crystal, space group, theory, cell volume per atom [Å³/atom]
Y2PTe, P6_3/mmc, r2SCAN+rVV10, 25.7
Ag3Rb3Sb2, R-3m, LDA, 30.8